Formula  Symmetry  Method  C11 [GPa]  C12 [GPa]  C13 [GPa]  C22 [GPa]  C23 [GPa]  C33 [GPa]
KPrGeSe4  P21  r2SCAN+rVV10 and r2SCAN  60.0  14.5  12.5  54.6  10.3  35.6